Q: What does r2SCAN+rVV10 give for amorphous In–Sb–Se (13 at.% In, 55 at.% Sb and 32 at.% Se) (remark: a learned potential made the glass)?
A: The S_vib(300 K) is 5.57 k_B per atom and the zero-point energy (ZPE) is 19.9 meV per atom.

Q: What does r2SCAN+rVV10 give for amorphous B-Si-O-N (cation ratio B:Si = 54:46, N/(N+O) = 0.25) (remark: a learned potential made the glass)?
A: The S_vib(300 K) is 1.48 k_B per atom and the zero-point energy (ZPE) is 120 meV per atom.